Calculated properties

formula; symmetry; theory; K [GPa]; experiment
orthorhombic Ta2Ru3Rh3; Pmmm; r2SCAN; 291; -
La4Ga2N; C2/m; r2SCAN; 51.5; -
monoclinic Cs2Ca3(SO4)4; P21/c; r2SCAN; 31.3; -
rhombohedral CdIn4Sb4Se; R3m; r2SCAN+rVV10; 46.3; -
monoclinic Ca6Ga2O; P21/c; r2SCAN; 27.3; -
C14 YRu2; -; r2SCAN; 176; -
orthorhombic MgNiIr; Imma; r2SCAN; 173; -
AlPO4; P6222; r2SCAN; 125; AlPO4 (berlinite, P3121): bulk modulus = 36 GPa (single crystal, isothermal, K' assumed 4, diamond anvil cell XRD)
rhombohedral Sc3IrO; R-3c; r2SCAN; 134; -